Computed values

Rb2NaHoF6 (I4/m) was studied in DFT (r2SCAN), where its unit cell volume (Z = 2) equals 340.4 Å³ and its volume per atom equals 17.02 Å³. Dy3TaO7 (C2221, orthorhombic) was studied in DFT (r2SCAN), where its conventional cell volume equals 583.9 Å³ and its number of formula units Z equals 4. CuSe (R3m, rhombohedral) was studied in DFT (r2SCAN), where its cell volume V (hexagonal axes) equals 362.8 Å³ and its number of formula units Z equals 9. Within DFT (r2SCAN), GeSiO4 (P21/c, monoclinic) is found to have a conventional cell volume of 95.26 Å³ and a number of formula units Z of 2. FePt4Ag (P4/mmm, tetragonal) was studied in DFT (r2SCAN), where its volume of the conventional unit cell equals 90.72 Å³ and its number of formula units Z equals 1. alpha-PbCl2 was studied in DFT-PBEsol, where its volume of the conventional unit cell equals 312.7 Å³, its number of atoms in the cell equals 12 and its volume per atom equals 26.06 Å³. Y2AuP3 (P-6m2, hexagonal) was studied in DFT-PBEsol, where its volume of the conventional unit cell equals 123.3 Å³ and its number of formula units Z equals 1. Within DFT (LDA), ZnC6 (P6/mmm, hexagonal) is found to have a cell volume V of 97.43 Å³ and a number of formula units Z of 1. ZrTi3Ag4 (P4mm) was studied in DFT (r2SCAN), where its cell volume equals 141.4 Å³ and its number of formula units Z equals 1. Zn2VN3 (Cmc21, orthorhombic) was studied in DFT-PBEsol, where its unit cell volume (24 atoms) equals 271.8 Å³. SrCaIrH5 (P4/nmm, tetragonal) was studied in DFT (r2SCAN), where its cell volume V equals 205.1 Å³ and its number of atoms in the cell equals 16. InScO3 (C2/m) was studied in SevenNet-0 (machine-learned potential), where its conventional cell volume (20 atoms) equals 261.3 Å³. Within r²SCAN+rVV10, Ba2PBr (R-3m, rhombohedral) is found to have a unit cell volume (hexagonal axes) of 442.0 Å³ and a number of formula units Z of 3. β-tin Ge (I41/amd, tetragonal) was studied in DFT (LDA), where its unit cell volume equals 71.79 Å³, its number of atoms in the cell equals 4 and its volume per atom equals 17.95 Å³. Th3(BO3)4 (I-43d, cubic) was studied in DFT (r2SCAN), where its unit cell volume (Z = 4) equals 886.2 Å³ and its volume per atom equals 11.66 Å³. 2H-WSe2 (P63/mmc, hexagonal) was studied in r²SCAN+rVV10+SOC, where its unit cell volume equals 123.9 Å³ and its number of atoms in the cell equals 6.